{"formula": "AuIn", "sg": "Cmcm", "xc": "r2SCAN meta-GGA", "plasma frequency [eV]": 7.58, "Fermi velocity vF (rms) [×10⁵ m/s]": 12.7, "ρ·λ [×10⁻¹⁶ Ω m²]": 11.2, "minimum unscreened plasma frequency [eV]": 7.07, "maximum plasma frequency [eV]": 8.25, "resistivity scaling figure of merit ρλ for the best axis [×10⁻¹⁶ Ω m²]": 9.68}
{"formula": "Sc6Pd5Al", "sg": "Cmmm", "xc": "r2SCAN meta-GGA", "plasma frequency [eV]": 4.49, "Fermi velocity vF (rms) [×10⁵ m/s]": 4.68, "ρ·λ [×10⁻¹⁶ Ω m²]": 12.0, "minimum unscreened plasma frequency [eV]": 4.21, "maximum plasma frequency [eV]": 4.66, "resistivity scaling figure of merit ρλ for the best axis [×10⁻¹⁶ Ω m²]": 11.1}
{"formula": "TaNbMo2", "sg": "F-43m", "xc": "r2SCAN meta-GGA", "plasma frequency [eV]": 8.01, "Fermi velocity vF (rms) [×10⁵ m/s]": 8.07, "ρ·λ [×10⁻¹⁶ Ω m²]": 6.68}
{"formula": "V11Al", "sg": "Immm", "xc": "r2SCAN meta-GGA", "plasma frequency [eV]": 2.86, "Fermi velocity vF (rms) [×10⁵ m/s]": 1.88, "ρ·λ [×10⁻¹⁶ Ω m²]": 12.2, "minimum unscreened plasma frequency [eV]": 2.18, "maximum plasma frequency [eV]": 3.77, "resistivity scaling figure of merit ρλ for the best axis [×10⁻¹⁶ Ω m²]": 7.62}
{"formula": "RuPtCuSi", "sg": "F-43m", "xc": "r2SCAN meta-GGA", "plasma frequency [eV]": 5.63, "Fermi velocity vF (rms) [×10⁵ m/s]": 6.93, "ρ·λ [×10⁻¹⁶ Ω m²]": 11.2}
{"formula": "Ca2IrB", "sg": "R3m", "xc": "r2SCAN+rVV10", "plasma frequency [eV]": 4.05, "Fermi velocity vF (rms) [×10⁵ m/s]": 4.91, "ρ·λ [×10⁻¹⁶ Ω m²]": 16.2, "minimum unscreened plasma frequency [eV]": 2.47, "maximum plasma frequency [eV]": 4.64, "resistivity scaling figure of merit ρλ for the best axis [×10⁻¹⁶ Ω m²]": 12.7}
{"formula": "RhPtSn4", "sg": "P4/mmm", "xc": "r2SCAN meta-GGA", "plasma frequency [eV]": 5.49, "Fermi velocity vF (rms) [×10⁵ m/s]": 9.55, "ρ·λ [×10⁻¹⁶ Ω m²]": 16.6, "minimum unscreened plasma frequency [eV]": 5.29, "maximum plasma frequency [eV]": 5.60, "resistivity scaling figure of merit ρλ for the best axis [×10⁻¹⁶ Ω m²]": 16.2}
{"formula": "BaCa2Au", "sg": "Cmcm", "xc": "r2SCAN meta-GGA", "plasma frequency [eV]": 2.69, "Fermi velocity vF (rms) [×10⁵ m/s]": 3.32, "ρ·λ [×10⁻¹⁶ Ω m²]": 24.3, "minimum unscreened plasma frequency [eV]": 2.63, "maximum plasma frequency [eV]": 2.77, "resistivity scaling figure of merit ρλ for the best axis [×10⁻¹⁶ Ω m²]": 22.5}
{"formula": "Y3Ag4Ge2Si2", "sg": "Immm", "xc": "r2SCAN meta-GGA", "plasma frequency [eV]": 2.96, "Fermi velocity vF (rms) [×10⁵ m/s]": 5.67, "ρ·λ [×10⁻¹⁶ Ω m²]": 34.6, "minimum unscreened plasma frequency [eV]": 2.05, "maximum plasma frequency [eV]": 3.74, "resistivity scaling figure of merit ρλ for the best axis [×10⁻¹⁶ Ω m²]": 24.7}
{"formula": "Y3HfAl8", "sg": "R3m", "xc": "r2SCAN meta-GGA", "plasma frequency [eV]": 3.01, "Fermi velocity vF (rms) [×10⁵ m/s]": 4.25, "ρ·λ [×10⁻¹⁶ Ω m²]": 24.4, "minimum unscreened plasma frequency [eV]": 2.49, "maximum plasma frequency [eV]": 3.24, "resistivity scaling figure of merit ρλ for the best axis [×10⁻¹⁶ Ω m²]": 21.3}
{"formula": "Y2Ru5SiB2", "sg": "P4/mbm", "xc": "r2SCAN meta-GGA", "plasma frequency [eV]": 3.56, "Fermi velocity vF (rms) [×10⁵ m/s]": 3.06, "ρ·λ [×10⁻¹⁶ Ω m²]": 13.9, "minimum unscreened plasma frequency [eV]": 2.85, "maximum plasma frequency [eV]": 4.68, "resistivity scaling figure of merit ρλ for the best axis [×10⁻¹⁶ Ω m²]": 9.59}
{"formula": "SrW2Si2C", "sg": "P4/mmm", "xc": "r2SCAN meta-GGA", "plasma frequency [eV]": 3.62, "Fermi velocity vF (rms) [×10⁵ m/s]": 4.21, "ρ·λ [×10⁻¹⁶ Ω m²]": 17.8, "minimum unscreened plasma frequency [eV]": 2.32, "maximum plasma frequency [eV]": 4.11, "resistivity scaling figure of merit ρλ for the best axis [×10⁻¹⁶ Ω m²]": 14.0}
{"formula": "HfZr2Zn", "sg": "P4/mmm", "xc": "r2SCAN meta-GGA", "plasma frequency [eV]": 4.21, "Fermi velocity vF (rms) [×10⁵ m/s]": 3.70, "ρ·λ [×10⁻¹⁶ Ω m²]": 11.1, "minimum unscreened plasma frequency [eV]": 3.19, "maximum plasma frequency [eV]": 4.64, "resistivity scaling figure of merit ρλ for the best axis [×10⁻¹⁶ Ω m²]": 9.23}
{"formula": "Sc2TiNiCu2Al3", "sg": "Amm2", "xc": "r2SCAN meta-GGA", "plasma frequency [eV]": 2.80, "Fermi velocity vF (rms) [×10⁵ m/s]": 3.11, "ρ·λ [×10⁻¹⁶ Ω m²]": 20.5, "minimum unscreened plasma frequency [eV]": 1.26, "maximum plasma frequency [eV]": 4.36, "resistivity scaling figure of merit ρλ for the best axis [×10⁻¹⁶ Ω m²]": 9.11}
{"formula": "MgPdZn4", "sg": "F-43m", "xc": "r2SCAN meta-GGA", "plasma frequency [eV]": 4.01, "Fermi velocity vF (rms) [×10⁵ m/s]": 7.35, "ρ·λ [×10⁻¹⁶ Ω m²]": 23.0}
{"formula": "MnRh2Zn", "sg": "P4/mmm", "xc": "r2SCAN meta-GGA", "plasma frequency [eV]": 3.71, "Fermi velocity vF (rms) [×10⁵ m/s]": 3.43, "ρ·λ [×10⁻¹⁶ Ω m²]": 13.6, "minimum unscreened plasma frequency [eV]": 3.37, "maximum plasma frequency [eV]": 3.87, "resistivity scaling figure of merit ρλ for the best axis [×10⁻¹⁶ Ω m²]": 12.8}
{"formula": "La2MnPt4Ga3", "sg": "P-4m2", "xc": "r2SCAN meta-GGA", "plasma frequency [eV]": 2.64, "Fermi velocity vF (rms) [×10⁵ m/s]": 2.89, "ρ·λ [×10⁻¹⁶ Ω m²]": 22.8, "minimum unscreened plasma frequency [eV]": 2.25, "maximum plasma frequency [eV]": 2.82, "resistivity scaling figure of merit ρλ for the best axis [×10⁻¹⁶ Ω m²]": 20.7}
{"formula": "Sc6Ni5Sn", "sg": "Cmmm", "xc": "r2SCAN meta-GGA", "plasma frequency [eV]": 4.27, "Fermi velocity vF (rms) [×10⁵ m/s]": 4.12, "ρ·λ [×10⁻¹⁶ Ω m²]": 11.8, "minimum unscreened plasma frequency [eV]": 3.99, "maximum plasma frequency [eV]": 4.74, "resistivity scaling figure of merit ρλ for the best axis [×10⁻¹⁶ Ω m²]": 10.1}
{"formula": "NiVSe3", "sg": "Ama2", "xc": "r2SCAN+rVV10", "plasma frequency [eV]": 2.10, "Fermi velocity vF (rms) [×10⁵ m/s]": 2.36, "ρ·λ [×10⁻¹⁶ Ω m²]": 28.6, "minimum unscreened plasma frequency [eV]": 1.00, "maximum plasma frequency [eV]": 2.80, "resistivity scaling figure of merit ρλ for the best axis [×10⁻¹⁶ Ω m²]": 17.4}
{"formula": "Ca3Zn2Si2", "sg": "C2/m", "xc": "r2SCAN meta-GGA", "plasma frequency [eV]": 3.24, "Fermi velocity vF (rms) [×10⁵ m/s]": 4.74, "ρ·λ [×10⁻¹⁶ Ω m²]": 24.1, "minimum unscreened plasma frequency [eV]": 1.93, "maximum plasma frequency [eV]": 4.02, "resistivity scaling figure of merit ρλ for the best axis [×10⁻¹⁶ Ω m²]": 15.7}
{"formula": "Zr3Pt2CuAl3", "sg": "P-62m", "xc": "r2SCAN meta-GGA", "plasma frequency [eV]": 2.36, "Fermi velocity vF (rms) [×10⁵ m/s]": 2.74, "ρ·λ [×10⁻¹⁶ Ω m²]": 28.2, "minimum unscreened plasma frequency [eV]": 1.36, "maximum plasma frequency [eV]": 3.61, "resistivity scaling figure of merit ρλ for the best axis [×10⁻¹⁶ Ω m²]": 13.2}
{"formula": "CaLa2GaN", "sg": "P4/mmm", "xc": "r2SCAN+rVV10", "plasma frequency [eV]": 1.96, "Fermi velocity vF (rms) [×10⁵ m/s]": 3.40, "ρ·λ [×10⁻¹⁶ Ω m²]": 46.7, "minimum unscreened plasma frequency [eV]": 1.89, "maximum plasma frequency [eV]": 1.99, "resistivity scaling figure of merit ρλ for the best axis [×10⁻¹⁶ Ω m²]": 45.5}
{"formula": "La2Pd8As", "sg": "Amm2", "xc": "r2SCAN meta-GGA", "plasma frequency [eV]": 2.87, "Fermi velocity vF (rms) [×10⁵ m/s]": 3.82, "ρ·λ [×10⁻¹⁶ Ω m²]": 25.0, "minimum unscreened plasma frequency [eV]": 2.03, "maximum plasma frequency [eV]": 3.77, "resistivity scaling figure of merit ρλ for the best axis [×10⁻¹⁶ Ω m²]": 14.9}
{"formula": "Mg8Rh2Pd", "sg": "C2/m", "xc": "r2SCAN meta-GGA", "plasma frequency [eV]": 4.90, "Fermi velocity vF (rms) [×10⁵ m/s]": 7.07, "ρ·λ [×10⁻¹⁶ Ω m²]": 14.9, "minimum unscreened plasma frequency [eV]": 4.62, "maximum plasma frequency [eV]": 5.07, "resistivity scaling figure of merit ρλ for the best axis [×10⁻¹⁶ Ω m²]": 14.0}
{"formula": "Cm2Cu2I", "sg": "P-6m2", "xc": "r2SCAN+rVV10", "plasma frequency [eV]": 2.43, "Fermi velocity vF (rms) [×10⁵ m/s]": 3.58, "ρ·λ [×10⁻¹⁶ Ω m²]": 32.1, "minimum unscreened plasma frequency [eV]": 0.50, "maximum plasma frequency [eV]": 2.96, "resistivity scaling figure of merit ρλ for the best axis [×10⁻¹⁶ Ω m²]": 21.9}
{"formula": "Ca2In5Sn5", "sg": "P-1", "xc": "r2SCAN meta-GGA", "plasma frequency [eV]": 4.82, "Fermi velocity vF (rms) [×10⁵ m/s]": 7.53, "ρ·λ [×10⁻¹⁶ Ω m²]": 17.3, "minimum unscreened plasma frequency [eV]": 4.06, "maximum plasma frequency [eV]": 5.20, "resistivity scaling figure of merit ρλ for the best axis [×10⁻¹⁶ Ω m²]": 15.1}
{"formula": "ScCo2ZnGe2", "sg": "P-3m1", "xc": "r2SCAN meta-GGA", "plasma frequency [eV]": 3.15, "Fermi velocity vF (rms) [×10⁵ m/s]": 3.23, "ρ·λ [×10⁻¹⁶ Ω m²]": 17.2, "minimum unscreened plasma frequency [eV]": 2.47, "maximum plasma frequency [eV]": 3.45, "resistivity scaling figure of merit ρλ for the best axis [×10⁻¹⁶ Ω m²]": 14.7}
{"formula": "La2Pd4AgGa3", "sg": "P-4m2", "xc": "r2SCAN meta-GGA", "plasma frequency [eV]": 4.49, "Fermi velocity vF (rms) [×10⁵ m/s]": 5.27, "ρ·λ [×10⁻¹⁶ Ω m²]": 13.5, "minimum unscreened plasma frequency [eV]": 3.48, "maximum plasma frequency [eV]": 4.91, "resistivity scaling figure of merit ρλ for the best axis [×10⁻¹⁶ Ω m²]": 11.0}
{"formula": "NbO2", "sg": "Pbca", "xc": "r2SCAN meta-GGA", "plasma frequency [eV]": 0.72, "Fermi velocity vF (rms) [×10⁵ m/s]": 1.39, "ρ·λ [×10⁻¹⁶ Ω m²]": 140, "minimum unscreened plasma frequency [eV]": 0.15, "maximum plasma frequency [eV]": 0.92, "resistivity scaling figure of merit ρλ for the best axis [×10⁻¹⁶ Ω m²]": 87.0}
{"formula": "Sr5Ag5Zn2", "sg": "C2/m", "xc": "r2SCAN meta-GGA", "plasma frequency [eV]": 3.47, "Fermi velocity vF (rms) [×10⁵ m/s]": 4.79, "ρ·λ [×10⁻¹⁶ Ω m²]": 22.0, "minimum unscreened plasma frequency [eV]": 3.29, "maximum plasma frequency [eV]": 3.60, "resistivity scaling figure of merit ρλ for the best axis [×10⁻¹⁶ Ω m²]": 19.8}
{"formula": "La8MgAl7O24", "sg": "Pm-3m", "xc": "r2SCAN meta-GGA", "plasma frequency [eV]": 1.25, "Fermi velocity vF (rms) [×10⁵ m/s]": 1.32, "ρ·λ [×10⁻¹⁶ Ω m²]": 44.2}
{"formula": "RuPt4", "sg": "R-3m", "xc": "r2SCAN meta-GGA", "plasma frequency [eV]": 7.00, "Fermi velocity vF (rms) [×10⁵ m/s]": 4.48, "ρ·λ [×10⁻¹⁶ Ω m²]": 5.35, "minimum unscreened plasma frequency [eV]": 5.48, "maximum plasma frequency [eV]": 7.65, "resistivity scaling figure of merit ρλ for the best axis [×10⁻¹⁶ Ω m²]": 4.54}